First-principles data

According to DFT-r2SCAN, AuRb3Si4 (space group Pmmn, #59) (at a temperature of 300 K) has a cubic forces at classical thermal displacements percent of harmonic of 22, a four phonon percent of heat carrying phonons scattering of 16 and a tunnelling percent of conductivity of 12.
At the r²SCAN+rVV10 level, 3R-molybdenum disulfide (space group R3m, #160) (at a temperature of 300 K) shows a cubic forces at classical thermal displacements percent of harmonic of 11, a four phonon percent of heat carrying phonons scattering of 2 and a tunnelling percent of conductivity of 0.00.
At the DFT-r2SCAN level, SrAu2O4 (space group I41/a) (at 600 K) shows a cubic forces at classical thermal displacements percent of harmonic of 20, a four phonon percent of heat carrying phonons scattering of 10 and a tunnelling percent of conductivity of 5.
According to r²SCAN+U, Mg14CoVO16 (space group P4/mmm) (at 600 K) has a cubic forces at classical thermal displacements percent of harmonic of 18 and a four phonon percent of heat carrying phonons scattering of 10.
At the DFT-r2SCAN level, Ga2O6Ti7 (space group C2/m, #12) (at a temperature of 300 K) shows a cubic forces at classical thermal displacements percent of harmonic of 16, a four phonon percent of heat carrying phonons scattering of 4 and a tunnelling percent of conductivity of 2.
According to DFT-r2SCAN, L12 Pd3V (at a temperature of 300 K) has a cubic forces at classical thermal displacements percent of harmonic of 17, a four phonon percent of heat carrying phonons scattering of 9 and a tunnelling percent of conductivity of 4.
According to DFT-r2SCAN, CdBeO2 (space group Pna21) (at 600 K) has a cubic forces at classical thermal displacements percent of harmonic of 23, a four phonon percent of heat carrying phonons scattering of 12 and a tunnelling percent of conductivity of 20.
According to r²SCAN+U, Ca2NbO6W (space group P2_1/c, #14) (at a temperature of 300 K) has a cubic forces at classical thermal displacements percent of harmonic of 16, a four phonon percent of heat carrying phonons scattering of 9 and a tunnelling percent of conductivity of 10.
At the DFT-r2SCAN level, Ca2F2S (space group P-3m1, #164) (at a temperature of 600 K) shows a cubic forces at classical thermal displacements percent of harmonic of 27, a four phonon percent of heat carrying phonons scattering of 19 and a tunnelling percent of conductivity of 14.
At the DFT-r2SCAN level, Gd(SO4)Cl (space group P21/c) (at 300 K) shows a cubic forces at classical thermal displacements percent of harmonic of 13.
According to DFT-r2SCAN, Ca10O24P6Te (space group P-3, #147) (at a temperature of 300 K) has a cubic forces at classical thermal displacements percent of harmonic of 14, a four phonon percent of heat carrying phonons scattering of 24 and a tunnelling percent of conductivity of 48.
At the r²SCAN+U level, Mn(SeO3)2 (manganese(IV) selenite) (space group P2_1/c, #14) (at a temperature of 600 K) shows a cubic forces at classical thermal displacements percent of harmonic of 20, a four phonon percent of heat carrying phonons scattering of 13 and a tunnelling percent of conductivity of 8.
According to r²SCAN+rVV10, BNiSe3 (space group C2/m, #12) (at a temperature of 600 K) has a cubic forces at classical thermal displacements percent of harmonic of 21, a four phonon percent of heat carrying phonons scattering of 6 and a tunnelling percent of conductivity of 1.
At the DFT-r2SCAN level, PdZrF6 (space group P-31c) (at 300 K) shows a cubic forces at classical thermal displacements percent of harmonic of 22, a four phonon percent of heat carrying phonons scattering of 18 and a tunnelling percent of conductivity of 13.
At the r²SCAN+rVV10 level, Pa2N3Cl (space group C2/m) (at 600 K) shows a cubic forces at classical thermal displacements percent of harmonic of 16, a four phonon percent of heat carrying phonons scattering of 11 and a tunnelling percent of conductivity of 11.
According to DFT-r2SCAN, Cu3Sb4Sm3 (space group I-43d, #220) (at a temperature of 600 K) has a cubic forces at classical thermal displacements percent of harmonic of 24, a four phonon percent of heat carrying phonons scattering of 8 and a tunnelling percent of conductivity of 18.
According to DFT-r2SCAN, Al3N5Sr3 (space group P-1, #2) (at a temperature of 600 K) has a cubic forces at classical thermal displacements percent of harmonic of 20, a four phonon percent of heat carrying phonons scattering of 10 and a tunnelling percent of conductivity of 21.
According to DFT-r2SCAN, B-vanadium pentoxide (space group C2/c, #15) (at a temperature of 600 K) has a cubic forces at classical thermal displacements percent of harmonic of 20, a four phonon percent of heat carrying phonons scattering of 10 and a tunnelling percent of conductivity of 27.
According to r²SCAN+rVV10, WOCl4 (tungsten oxytetrachloride) (space group I4, #79) (at a temperature of 300 K) has a cubic forces at classical thermal displacements percent of harmonic of 15, a four phonon percent of heat carrying phonons scattering of 24 and a tunnelling percent of conductivity of 5.